Computed values

[LDA] ordered Sn₀.₂₅Ge₀.₇₅Se₀.₅Te₀.₅ [Pm], neutral Ge vacancy (V(Ge)) (next to 4 Se and 2 Te), 32 atoms per supercell: calculated gap between the highest occupied and lowest unoccupied levels = 0.000 eV
[r2SCAN] syngenite K₂Ca(SO₄)₂·H₂O: rms atomic displacement of potassium per Cartesian direction at 298 K = 0.143 angstrom, rms atomic displacement of calcium per Cartesian direction at 298 K = 0.101 angstrom, rms atomic displacement of hydrogen per Cartesian direction at 298 K = 0.176 angstrom, rms atomic displacement of sulfur per Cartesian direction at 298 K = 0.100 angstrom, rms atomic displacement of oxygen per Cartesian direction at 298 K = 0.135 angstrom
[CHGNet 0.3.0+D3(BJ) (machine-learned potential)] chalcopyrite Ga₀.₅Al₀.₅N: volume = 11.0 Å³/atom
[PBEsol] W₂AuPd₃ [Pmm2]: lowest optical-branch frequency at the BZ center (negative for an imaginary mode) = 71.80 cm-1
[r2SCAN] BaU₂N₄ [Fd-3m]: magnetization = 0.18 T
[r2SCAN] VMo3S7Se [P3m1], on the lattice of NbMo3S7Se: calculated Eg = 0.00 eV
[HSE06] Cs₂UI₆ [P-3m1] (remark: doubtful: it includes the strain energy of another functional's geometry): ΔHf = -1.59 eV/atom
[r2SCAN] Sr2Ag4Zn3Sn [P-4m2]: small-sphere absorption in water over the 400–700 nm range = 25 μm²/μm³, small-sphere absorption in water over the 700–1350 nm range = 3.5 μm²/μm³
[r2SCAN+rVV10] Y₂SnS₄ [Fd-3m]: calculated Eg = 1.47 eV
[r2SCAN+U] SrFe(AsO₄)₂ [C2/m]: ΔHf = -1.79 eV/atom
[r2SCAN with HSE06 band edges] Bi₂Mg₄O₉ [P-3c1], Li-on-Mg substitution (Li(Mg)), Wyckoff 4d, x = 1/3, y = 2/3, z = 0.31: full width at half maximum of the emission band at 300 K for electron capture at charge 0 = 0.57 eV
[r2SCAN] ZnMnPa₂O₈ [C2]: θCW = -7.5 K
[r2SCAN] Ba₅In₄Te₄S₇ [Imm2]: powder SHG coefficient = 5.95 pm/V, maximum second-order NLO coefficient d for co-polarized fundamental and SH waves = 10.4 pm/V, Miller coefficient = 0.051 pm/V
[r2SCAN] NiCu₃ [Pm-3m], dilute Mn dopant (remark: it replaces Cu): solution enthalpy at the solid solubility limit = 0.32 eV, solute misfit volume = 2.7 Å³ per solute atom, magnetic moment m of the solute = 3.7 μ_B
[r2SCAN+rVV10] In₅SnSb₃Te [P1]: energy above the convex hull = 10 meV atom⁻¹, crystal binding energy relative to isolated atoms = 2.96 eV/atom, ρ = 5.60 g/cm3, ΔEf with SOC = -0.199 eV/atom
[r2SCAN+rVV10] K₄Ta₂S₁₁ [P-1]: elastic constant C11 = 28.7 GPa, elastic constant C12 = 9.2 GPa, elastic constant C13 = 11.7 GPa, elastic constant C22 = 43.2 GPa, elastic constant C23 = 9.1 GPa, elastic constant C33 = 26.7 GPa